First-principles data

formula; symmetry; theory; result
HfSiO4; No. 69; MACE-MPA-0 (machine-learned potential); "unit-cell volume 1151 Å³; number of formula units Z 8; volume per atom 23.97 Å³"
Ag24Mg7VF48; No. 2; r²SCAN; "cell volume V 1062 Å³; number of atoms in the cell 80"
K3PCl6; No. 225; PET-OMat-S+D3(BJ) (machine-learned potential); "unit cell volume 1183 Å³; number of formula units Z 4"
Y2Sc2GaN5; No. 71; PBEsol; unit cell volume (20 atoms) 245.1 Å³